Simulation summary

Within r²SCAN+U+rVV10, Fr2NaVCl6 in Fm-3m is found to have a total spin moment of 2.0 μB/formula unit.
Within WC, CrTiNbN3 in P-3m1 (remark: another spin order may be lower) is found to have a net moment of 2.05 μB per formula unit.
Fe2Ir in Cmcm was studied in N12 (remark: not the ground state), where its total spin moment per formula unit equals 0.00 μB.
Within HSE06, ZnSnTeO6 in Pbcn is found to have a net magnetic moment per formula unit of 0.00 μB.
Within r²SCAN+U, NaMnF4 in Cmm2 (remark: the magnetic order is undecided) is found to have a total spin moment of 4.00 μB/formula unit.
Within r2SCAN, MnRh5Co2 in I4/mmm (remark: another spin order may be lower) is found to have a total spin moment of 10.09 μB/formula unit.
LaMg5Sb9Se9S11 in Cm was studied in r2SCAN, where its magnetic moment equals 0.00 μB/formula unit.
YNiAs in P4/nmm was studied in PBE, where its net magnetic moment equals 0.00 μB per formula unit.